Compound & Symmetry & Functional & Result \\
\hline
Ra$_{2}$ScTaO$_{6}$ & #225 & r²SCAN & highest nuclear quadrupole resonance frequency of oxygen 0.258 MHz \\
Fr2LiSbBr6 & Fm-3m & r²SCAN+rVV10 & highest nuclear quadrupole resonance frequency of bromine 97.2 MHz \\
CaRhZnSi$_{2}$ & #119 & r²SCAN & highest nuclear quadrupole resonance frequency of zinc 0.299 MHz; zz component of the Si electric-field-gradient tensor in its principal axis system -1.35 ×10²¹ V/m²; η of the EFG at Si 0.22 \\